[r2SCAN] Sr2RuNbO6 in P2_1/c: cell volume (20 atoms) = 251.6 Å³, volume per atom = 12.58 Å³
[PBE+D3(BJ)] anhydrous lithium hydroxide in P4/nmm: cell volume (6 atoms) = 50.49 Å³
[SevenNet-l3i5 (machine-learned potential)] Th4N2Bi2SO in C222: cell volume (20 atoms) = 466.3 Å³
[r2SCAN] MoBe4C3 in R-3m: cell volume (hexagonal axes) = 362.4 Å³, number of formula units Z = 6
[r2SCAN] SrAu2Al2 in P4/nmm: cell volume (10 atoms) = 212.3 Å³
[SevenNet-0 (machine-learned potential)] CuAuSn in P4_2/mmc (remark: doubtful: it relaxed to a cell whose proportions differ from the given one's by over 8%): cell volume (6 atoms) = 120.1 Å³
[revPBE] rhombohedral scandium(III) fluoride in R-3c: cell volume (hexagonal axes) = 411.2 Å³, number of atoms in the cell = 24, volume per atom = 17.13 Å³
[r2SCAN] RuIrBe2 in Fm-3m: cell volume (Z = 4) = 171.2 Å³
[r2SCAN+D3(BJ)] Pd2AgCu3 in I4/mmm: cell volume = 318.2 Å³, number of formula units Z = 4, volume per atom = 13.26 Å³
[rVV10] C7H9N in C2/c (remark: doubtful: two programs disagree under rVV10): cell volume = 591.0 Å³, number of atoms in the cell = 68, volume per atom = 8.691 Å³
[r2SCAN] CdSnSb2 in I-42d: cell volume (16 atoms) = 559.8 Å³, volume per atom = 34.99 Å³
[r2SCAN] Mg3ZrSn2O9 in P-3m1: cell volume (15 atoms) = 200.6 Å³
[LDA] VTa2N3 in P-6m2: cell volume = 58.52 Å³, number of formula units Z = 1, volume per atom = 9.753 Å³
[PBEsol] corundum-type divanadium trioxide (remark: doubtful): cell volume (hexagonal axes, 30 atoms) = 280.9 Å³
[r2SCAN+U+rVV10] K2MnAuF8 in C2/m: cell volume = 372.0 Å³, number of formula units Z = 2
[rev-vdW-DF2] AgZnGe in F-43m: cell volume (12 atoms) = 237.3 Å³, volume per atom = 19.78 Å³
[rev-vdW-DF2] cadmium monosulfide in P3_221 (remark: doubtful): cell volume = 126.7 Å³, number of atoms in the cell = 6
[PET-MAD-S 1.6 (machine-learned potential)] indium monochloride in Cmcm: cell volume = 233.6 Å³, number of formula units Z = 4
[PBEsol] NbWCo6 in P-6m2: cell volume = 90.53 Å³, number of formula units Z = 1
[PBEsol] ordered BeZn0.5Cd1.5Te3 in P1: cell volume (12 atoms) = 343.0 Å³
[r2SCAN] ordered IrGe0.5Si0.5 in Pmc2_1: cell volume (8 atoms) = 119.4 Å³
[r2SCAN] TaIrSi in P2_1/m: cell volume = 265.1 Å³, number of atoms in the cell = 18
[r2SCAN] SiO2 in P6/mcc: cell volume = 769.5 Å³, number of formula units Z = 18
[r2SCAN] LiCeCu2P2 in P-3m1: cell volume (6 atoms) = 94.80 Å³, volume per atom = 15.80 Å³